First-principles data

With DFT (r2SCAN), we obtain for Sc3NiIr2Sn3 in P-62m an electrons per atom (filled shells, Sn 5s) of 1.4, a band centre from the Fermi level (filled shells, Sn 5s) of -8.15 eV, an electrons per atom (filled shells, Sn 5p) of 3.0 and a band centre from the Fermi level (filled shells, Sn 5p) of -3.45 eV. Calculations on Ti6MnTe2 in P-62m with DFT (r2SCAN) yield an interband ε2 (0.5 eV) of 53, an interband ε2 (0.75 eV) of 50, an interband ε2 (1 eV) of 39, an interband ε2 (1.25 eV) of 39, an interband ε2 (1.5 eV) of 31 and an interband ε2 (2 eV) of 21. With DFT (r2SCAN), we obtain for L12 Pt3Sn (remark: has imaginary modes) a most imaginary phonon frequency of -10 cm-1 and a highest phonon frequency of 178 cm-1. With DFT (r2SCAN), we obtain for Li6H4O in Cmcm a field gradient Vzz (O) of -3.75 ×10²¹ V/m², a field gradient's asymmetry (O) of 0.69, a quadrupole coupling size (O) of 2.32 MHz and a highest NQR line (O) of 0.645 MHz. With DFT (r2SCAN), we obtain for a Sc3TeS(20-3) slab in P21/m a surface energy of 0.9 J/m². Calculations on SrNi2Ge2 in P4/nmm with DFT (r2SCAN) yield a volume of 17 Å³ per atom. With DFT (r2SCAN), we obtain for La4CoGe in C2/c a volume of 30 Å³ per atom. With hybrid DFT (HSE06), we obtain for Zn on In's site next to a vacancy of In in bixbyite In2O3 in Ia-3 (remark: Zn_In–v_In(-4) may not be converged; shallow levels aren't counted) a lowest stable charge of -4 e. With DFT (r2SCAN), we obtain for BaPdF5 in P-1 an electronic permittivity of 3.73, an ionic permittivity of 4.85, a refractive index of 1.93, a birefringence of 0.667, a reflectance below the gap of 0.101 and an electronic polarisability of 11.8 Å³ per formula unit. Calculations on Bi2NiAlO6 in R3 with r²SCAN+U yield a mean electron effective mass of 3.60 electron masses. With DFT (r2SCAN), we obtain for LiLuF4 in I41/a (started as I41/a) a computed band gap of 8.0 eV. As measured, it has a band gap of 10.4 eV (scheelite, single crystal). Calculations on MgPdF6 in P-31c with DFT (r2SCAN) yield a gap slope with pressure of 23.0 meV/GPa, a computed gap slope with log volume of -1.11 eV, a computed least direct gap slope with log volume of -1.11 eV and a hydrostatic bulk modulus of 48.4 GPa. With DFT (r2SCAN), we obtain for marcasite-type ruthenium diphosphide a formation energy of -0.7 eV per atom. With r²SCAN+rVV10, we obtain for VSbSe3 in Pnma a shear modulus of 22.7 GPa, a Young's modulus of 56.2 GPa, a Poisson ratio of 0.24, a density of 5.72 g/cm³, a hydrostatic bulk modulus of 32.8 GPa and a universal anisotropy index of 1.3. With optB88-vdW, we obtain for C2I4O2Pt2 in C2/c (-0.75% biaxial strain in the (001) plane) a computed band gap of 1.5 eV. With r²SCAN+rVV10, we obtain for amorphous In-Ga-Sn-Zn-O (cation ratio In:Ga:Sn:Zn = 40:26:23:11) (remark: a learned potential made the glass) an electronic dielectric constant of 4.22 and a static dielectric constant of 15.9. Calculations on Fm-3m MnS(100) on I-42d CuGaS2(110) with r²SCAN+rVV10 with HSE06 band edges yield a valence offset (film less substrate) of -0.389 eV and a conduction offset (film less substrate) of 0.247 eV. Calculations on Ca on Al's site in Ca2Al2O5 in Ima2 (site 4a at 0 0 0.49) with r²SCAN with HSE06 band edges (remark: further charges may be stable) yield a zero phonon line (electron capture at charge 0) of 4.14 eV, a relaxation energy (electron capture at charge 0) of 1.54 eV, a mean phonon energy (electron capture at charge 0) of 66 meV, a lower bound on the Huang Rhys factor (electron capture at charge 0) of 23.3, a classical barrier to nonradiative capture (electron capture at charge 0) of 1.10 eV and an emission peak if radiative (electron capture at charge 0) of 2.60 eV. Calculations on Sr2Au3Ga6 in P-62m with DFT (r2SCAN) yield a field gradient Vzz (Sr) of -1.59 ×10²¹ V/m², a field gradient's asymmetry (Sr) of 0.00, a quadrupole coupling size (Sr) of 11.7 MHz and a highest NQR line (Sr) of 1.95 MHz. Calculations on a vacant Br site in K8At5Br3 in R-3m with r²SCAN+rVV10 with HSE06 band edges (remark: further charges may be stable) yield a zero phonon line (hole capture at charge 0) of 2.96 eV, a relaxation energy (hole capture at charge 0) of 0.43 eV, a mean phonon energy (hole capture at charge 0) of 14 meV, a lower bound on the Huang Rhys factor (hole capture at charge 0) of 29.4, a classical barrier to nonradiative capture (hole capture at charge 0) of 3.76 eV and an emission peak if radiative (hole capture at charge 0) of 2.53 eV. With r²SCAN with HSE06 band edges, we obtain for substitutional Al on the Zn site in brannerite-type zinc metavanadate (remark: further charges may be stable) a zero phonon line (hole capture at charge 0) of 3.11 eV, a mean phonon energy (hole capture at charge 0) of 86 meV and an emission peak if radiative (hole capture at charge 0) of 2.59 eV. Calculations on YIn on GaSb(110) with DFT (r2SCAN) yield an interface energy of -0.46 J/m². Calculations on Ta2MoSe4Te2 in P3m1 with HISS yield a computed band gap of 0.0 eV. Calculations on LiNdTiO4 in P4/nmm (at 300 K) with DFT (r2SCAN) yield a lattice thermal conductivity (a) of 6.7 W/(m K), a lattice thermal conductivity (b) of 6.7 W/(m K) and a lattice thermal conductivity (c) of 4.2 W/(m K).